Simulation summary

compound, space group, case, functional, remark, result
melt-quenched amorphous (HfO2)0.765(La2O3)0.235, -, -, r²SCAN+rVV10, a learned potential made the glass; this method failed its lab check; its conductivities tend to be low, κ_AF(100 K) 0.418 W/(m·K); κ_AF(150 K) 0.559 W/(m·K); κ_AF(200 K) 0.661 W/(m·K); κ_AF(250 K) 0.732 W/(m·K); κ_AF(400 K) 0.841 W/(m·K); κ_AF(500 K) 0.874 W/(m·K)
KBeAcF6, P21/m, -, r²SCAN, -, avg. Bader charge (K) 0.91 e; avg. Bader charge (Be) 1.78 e; avg. Bader charge (Ac) 2.51 e; avg. Bader charge (F) -0.87 e
trigonal FOY, -, -, r²SCAN, -, Y 4d electron count per atom (filled states) 1.1; band center ε_4d − E_VBM of occupied Y states -2.43 eV; O 2p electron count per atom (filled states) 4.9; band center ε_2p − E_VBM of occupied O states -1.11 eV; F 2p electron count per atom (filled states) 5.6; band center ε_2p − E_VBM of occupied F states -3.92 eV
CoPt(101) (P4/mmm) covered by MoP(10-10) (P-6m2), -, -, r²SCAN+rVV10, -, ideal work of separation 3.50 J/m²; shortest interatomic distance across the interface 2.21 Å; contact potential difference Φ(MoP) − Φ(CoPt) 0.309 eV
C22H18N2O4, "P-1, no. 2", -, r²SCAN+rVV10, -, m_e* (DOS) 7.9 m_e; N_c at 300 K 5.6e+20 per cm³; energy difference between the first and second conduction bands 0.25 eV; m_h* 3.2 m_e; valence-band density-of-states effective mass 5.9 m_e; valence-band effective DOS at 300 K 3.6e+20 per cm³
CoLa8Zn2, "C2/m, no. 12", -, r²SCAN, -, mean local plus induced spin moment per Co atom 0.93 μ_B
WMoTe2Se2, P-6m2, interstitial H, HSE06, -, (+/0) CTL above the VBM 1.02 eV; (+/0) CTL below the CBM 0.03 eV
Fe(110) on YVO4(100) (zircon structure), -, -, r²SCAN+rVV10, this method failed a lab check: a work of adhesion's change between two substrates, "ideal work of separation 1.35 J/m²; effective work of adhesion min(W_sep, 2γ_metal) 1.35 J/m²; equilibrium contact angle 122 degrees"
BaSn0.75Ti0.25O3–BiInO3 heterointerface (substrate: BiInO3(001)), -, -, a dielectric-dependent hybrid + spin-orbit coupling, this method failed a lab check: barrier for electrons, barrier height for electrons going from BaSn0.75Ti0.25O3 to BiInO3 0.071 eV
γ-Mo4O11, "Pnma, no. 62", -, HSE06, -, maximum local moment m_max 0.15 μ_B; spontaneous magnetization 0.02 T
Ruddlesden–Popper Fe2La2O7Sr, "I4/mmm, no. 139", -, r²SCAN, -, AFM ordering temperature (T_N) 591 K; T_ord (mean field) 1130 K; Weiss temperature θ_W -1090 K; width of the magnon spectrum 128 meV; maximum magnon propagation speed 47 km/s
trigonal As2Mg3, -, hydrogen interstitial defect, "r²SCAN+rVV10, against HSE06's band edges", -, donor depth below E_c 0.93 eV; acceptor ionisation energy (E_A − E_V) 0.60 eV; deepest defect level measured from the nearest band edge 0.60 eV; defect formation energy of interstitial hydrogen in the +1 charge state for E_F at the top of the valence band 1.29 eV
AlBa2FO3, "P4/nmm, no. 129", -, r²SCAN, -, bulk modulus 98 GPa
H3LiO5S, "Pna2_1, no. 33", "hydrogen monovacancy, 4a site (0.01, 0.18, 0.48), most favorable growth conditions for the defect", r²SCAN with HSE06 band edges, further charges may be stable, energy of formation for net charge 0 with the electron chemical potential at the VBM 0.84 eV; energy of formation for net charge -1 with the electron chemical potential at the VBM 3.25 eV
melt-quenched amorphous Ge7Si20Se73, -, -, r²SCAN, a learned potential made the glass, ε_s 6.575
Na2RuTeO6, R3, -, r²SCAN, -, absolute local spin moment on Ru including SOC 1.16 μ_B; net spin moment μ_S from a spin-orbit calculation 2.00 μB per formula unit
TaWZn4, "F-43m, no. 216", -, r²SCAN, -, 400–700 nm absorption cross section per volume of a sphere in water in the small-particle limit 11 μm²/μm³; 700–1350 nm absorption cross section per volume of a sphere in water in the small-particle limit 4.9 μm²/μm³
Lu2O3, Ia-3, holes, r²SCAN + spin-orbit coupling, -, "S (600 K, doping 1e+18 cm⁻³) 736 μV/K; S (600 K, doping 1e+19 cm⁻³) 538 μV/K; S (600 K, doping 1e+20 cm⁻³) 341 μV/K; S (600 K, doping 1e+21 cm⁻³) 156 μV/K"
Ac3LaO9 (20-1), "P-1, no. 2", -, "HSE06, as a correction to r²SCAN", about 0.3 eV less on a face of like energy, surface HSE06 ionisation potential (IP) for the lowest-energy facet 6.01 eV; surface HSE06 electron affinity 1.07 eV
Cr(110) on a ThO2(110) (fluorite structure) substrate, -, -, r²SCAN+rVV10, this method failed a lab check: a work of adhesion's change between two substrates, "ideal work of separation 1.59 J/m²; effective work of adhesion min(W_sep, 2γ_metal) 1.59 J/m²; equilibrium contact angle 120 degrees"
Co2RuSi2, Fmmm, -, MACE-MPA-0 (machine-learned potential), -, cell volume per atom 12.3 Å3/atom
Co3Ga4Sc2, "Fmmm, no. 69", -, r²SCAN, -, largest local spin moment inside an integration sphere 1.68 μ_B
Na2PuCuSb2, Pmc21, -, r²SCAN+rVV10, -, calculated E_gap 0.00 eV
AsInMg, "R-3m, no. 166", -, r²SCAN+rVV10, -, "CIELAB lightness L* 77; color coordinate a* -3; CIELAB b* (+ yellow, − blue) 0.00; colour coordinate C* (CIELAB) 3"
Al2Pr5Ru3, "I2_13, no. 199", -, r²SCAN, -, imaginary dielectric function ε_2 (interband only) at 3 eV 19; imaginary dielectric function ε_2 (interband only) at 5 eV 6.9
C16Ca7Mg, "Fmmm, no. 69", -, PET-OMAD-S (machine-learned potential), doubtful: the cell and its end members may not have kept one structure, alloy formation enthalpy from the P42/mnm parent compounds MgC2 and CaC2 5.823 meV/atom
Ga3N4Sc, "Cm, no. 8", magnesium at the scandium position, HSE06, further charges may be stable, photoluminescence linewidth at 300 K for recombination of a conduction-band electron with the defect in charge state 0 0.49 eV
AlCN3P2, "P2_1/m, no. 11", -, r²SCAN, -, calculated E_gap 2.13 eV
Na2O3Ti, "C2/c, no. 15", -, HSE06, -, calculated E_gap 5.40 eV
CaFeP2Ru, "I-4m2, no. 119", "selenium at the phosphorus position, 1 out of 10", HSE06, -, substitutional energy 1.19 eV
FePaOsO6, C2/c, -, r²SCAN+U, -, effective mass of electrons 1.40 m_e
AlNb2Sc, "P4/mmm, no. 123", -, r²SCAN, -, minimum optical phonon frequency ω_min at the Γ point (imaginary modes negative) 157.3 cm^-1